Simulation summary

Ti2Si (Pnma) / PBE / conventional cell volume (12 atoms) 190.3 Å³